Simulation summary

Zr6Al7 (R-3m, #166)
functional: r2SCAN meta-GGA
unscreened plasma energy of free electrons: 2.28 eV
least unscreened plasma energy over polarisations: 2.13 eV
lowest plasmon: 16.39 eV
plasmonic quality −ε1/ε2 at 633 nm: 0.08
sunlight absorbed by an opaque piece: 41 %
daylight through a 10 nm film: 20 %

IrNb3S8 (C2/m)
functional: r2SCAN+rVV10
unscreened plasma energy of free electrons: 2.55 eV
least unscreened plasma energy over polarisations: 1.08 eV
lowest plasmon: 21.58 eV
sunlight absorbed by an opaque piece: 63 %
daylight through a 10 nm film: 49 %
width of hyperbolic range: 0.00 eV

TiSnBi (Fddd, #70)
functional: r2SCAN meta-GGA
unscreened plasma energy of free electrons: 3.16 eV
least unscreened plasma energy over polarisations: 2.75 eV
lowest plasmon: 15.54 eV
sunlight absorbed by an opaque piece: 41 %
daylight through a 10 nm film: 19 %
width of hyperbolic range: 0.00 eV

Sc5Au4Sn (P4/mmm, #123)
functional: r2SCAN meta-GGA
unscreened plasma energy of free electrons: 4.32 eV
least unscreened plasma energy over polarisations: 3.40 eV
lowest plasmon: 12.49 eV
plasmonic quality −ε1/ε2 at 633 nm: 0.25
sunlight absorbed by an opaque piece: 43 %
daylight through a 10 nm film: 41 %